Within r²SCAN, NiAgIn4 (space group P4/mmm) is found to have a near-Fermi-level density of states (DOS, window half-width ≈ 0.4 eV) of 0.388 states/eV per atom.
Within vdW-DF-C09, HfCr3 (space group C2/m) is found to have a near-Fermi-level density of states (DOS, window half-width ≈ 0.4 eV) of 0.817 states/eV per atom.
Within BLYP, InGa4P2Sb3 (space group R3m) is found to have a near-Fermi-level density of states (DOS, window half-width ≈ 0.4 eV) of 0.046 states/eV per atom.
Sr3Fe2SnO9 (space group P-3m1) was studied in GGA-PBEsol, where its near-Fermi-level density of states (DOS, window half-width ≈ 0.4 eV) equals 0.251 states/eV per atom, its spin polarization near the Fermi level equals -19.94 %, its Voigt–Reuss–Hill shear modulus equals 84.60 GPa, its aggregate Young's modulus Y (VRH) equals 208.3 GPa, its elastic stiffness constant C11 equals 244.4 GPa and its elastic stiffness constant C12 equals 74.77 GPa.
Within HSE06, Si3C (space group P3m1) is found to have a near-Fermi-level density of states (DOS, window half-width ≈ 0.4 eV) of 0.117 states/eV per atom.
A neutral Ba vacancy in Ba4LaSn3O12 (space group Im-3m) (40-atom cell) was studied in r²SCAN, where its near-Fermi-level density of states (DOS, window half-width ≈ 0.4 eV) equals 0.716 states/eV per atom.
A neutral arsenic vacancy (V_As) in Cr3As (space group Pm-3n) (supercell of 32 atoms) was studied in BLYP, where its near-Fermi-level density of states (DOS, window half-width ≈ 0.4 eV) equals 0.871 states/eV per atom.
Within r²SCAN, silver indium telluride (AgInTe2) (space group Pmn21) is found to have a near-Fermi-level density of states (DOS, window half-width ≈ 0.4 eV) of 0.067 states/eV per atom.
HfZr2Ni4As4 (space group Pm) was studied in LDA, where its near-Fermi-level density of states (DOS, window half-width ≈ 0.4 eV) equals 0.407 states/eV per atom.
Within r2SCAN-L, tungsten at the platinum position (W_Pt) in orthorhombic platinum silicide (space group Pnma) (1-in-16 replacement) is found to have a near-Fermi-level density of states (DOS, window half-width ≈ 0.4 eV) of 0.252 states/eV per atom.
Within r²SCAN, Y2MnFe3Al4C2 (space group Fmmm) is found to have a near-Fermi-level density of states (DOS, window half-width ≈ 0.4 eV) of 0.553 states/eV per atom, a Voigt–Reuss–Hill shear modulus of 116.1 GPa, an aggregate Young's modulus Y (VRH) of 280.0 GPa, a frequency of the highest optical mode at Γ in the computed cell of 707.4 1/cm, a mixing energy relative to YMn2Al2C and YFe2Al2C in the P4/mmm structure of 21.82 meV/atom and a Poisson's ratio (Hill) of 0.205.
Within vdW-DF2, a neutral aluminum vacancy (V_Al) (8-fold site) in Fe2AlSi (space group Pm-3m) (supercell of 32 atoms) is found to have a near-Fermi-level density of states (DOS, window half-width ≈ 0.4 eV) of 0.750 states/eV per atom, a spin polarization near the Fermi level of -38.78 %, a total spin moment per cell of 5.772 Bohr magnetons and a largest atomic spin magnetic moment of 0.715 Bohr magnetons.
A neutral Si-on-Mn antisite in YMnVSi2 (space group I-4m2) (25-atom cell) was studied in rMS-RPBEl (remark: doubtful), where its near-Fermi-level density of states (DOS, window half-width ≈ 0.4 eV) equals 0.478 states/eV per atom, its spin polarization near the Fermi level equals -9.84 %, its total spin moment per cell equals 2.791 Bohr magnetons and its largest atomic spin magnetic moment equals 2.954 Bohr magnetons.
Within LDA, Zr4RhCo (space group I422) is found to have a near-Fermi-level density of states (DOS, window half-width ≈ 0.4 eV) of 1.220 states/eV per atom.
Within vdW-DF2, Bi substituting for Pd in L12 PdCu3 (space group Pm-3m) (1 in 8) is found to have a near-Fermi-level density of states (DOS, window half-width ≈ 0.4 eV) of 0.284 states/eV per atom.
Within HSE06, TiRuPtZn (space group I-4m2) (lattice fixed to that of TiCoPtZn) is found to have a near-Fermi-level density of states (DOS, window half-width ≈ 0.4 eV) of 0.094 states/eV per atom.
Within mTASK, a neutral magnesium vacancy (V_Mg) (next to 4 Mg and 4 Zn) in Mg2ScZn (space group F-43m) (supercell of 32 atoms) is found to have a near-Fermi-level density of states (DOS, window half-width ≈ 0.4 eV) of 0.333 states/eV per atom.
Within HSE06, Hf2SnSb3 (space group P-4m2) is found to have a near-Fermi-level density of states (DOS, window half-width ≈ 0.4 eV) of 0.278 states/eV per atom.
Lu substituting for Sc (14-fold site) in Mg5Sc3 (space group Cmmm) (1 in 12) was studied in LDA, where its near-Fermi-level density of states (DOS, window half-width ≈ 0.4 eV) equals 0.912 states/eV per atom.
Ti6Nb2VZn3 (space group Cmmm) was studied in r²SCAN, where its near-Fermi-level density of states (DOS, window half-width ≈ 0.4 eV) equals 1.258 states/eV per atom, its frequency of the highest optical mode at Γ in the computed cell equals 259.6 1/cm and its mixing energy relative to Ti2VZn and Ti2NbZn in the P4/mmm structure equals 9.267 meV/atom.
Within r²SCAN, zirconium at the titanium position (Zr_Ti) (next to 4 Pt, 4 Ti and 4 Zn) in Ti3Pt2Zn (space group Pmma) (1-in-12 replacement) is found to have a near-Fermi-level density of states (DOS, window half-width ≈ 0.4 eV) of 0.655 states/eV per atom and a spin polarization near the Fermi level of 5.88 %.
Tantalum at the niobium position (Ta_Nb) (5-fold site) in tetragonal Nb4N3 (1-in-20 replacement) was studied in HSE06, where its near-Fermi-level density of states (DOS, window half-width ≈ 0.4 eV) equals 0.313 states/eV per atom.
Within optPBE-vdW, a neutral nickel vacancy (V_Ni) in Ta2Pd9Ni (space group P4/mmm) (supercell of 48 atoms) is found to have a near-Fermi-level density of states (DOS, window half-width ≈ 0.4 eV) of 0.570 states/eV per atom, a spin polarization near the Fermi level of -21.58 % and a largest atomic spin magnetic moment of 0.804 Bohr magnetons.
Within GGA-PBEsol, Hf3Sc3Ru4Ga2 (space group I4/mmm) is found to have a near-Fermi-level density of states (DOS, window half-width ≈ 0.4 eV) of 0.333 states/eV per atom, a Voigt–Reuss–Hill shear modulus of 77.52 GPa, an aggregate Young's modulus Y (VRH) of 198.6 GPa, a frequency of the highest optical mode at Γ in the computed cell of 286.2 1/cm, a mixing energy relative to Sc3Ru2Ga and Hf3Ru2Ga in the P4/mmm structure of -51.86 meV/atom and a Poisson's ratio (Hill) of 0.281.